Simulation summary

[r²SCAN] PtCu6 [R-3m], neutral Pt-on-Cu antisite (site 2 of 3), 28-atom cell: mean outward NN displacement Δr around the defect = 0.036 angstrom, largest displacement of a host atom = 0.137 angstrom
[r²SCAN] SrAlSi2 [P-3m1], V_Sr⁰ center, calculated in a cell of 32 atoms: mean outward NN displacement Δr around the defect = -0.002 angstrom, largest displacement of a host atom = 0.069 angstrom